Crystal  Symmetry  Theory  Conventional cell volume [Å³]  Number of atoms in the cell
WNb$_{3}$  Fm$\bar{3}$m  PBEsol  270.5  16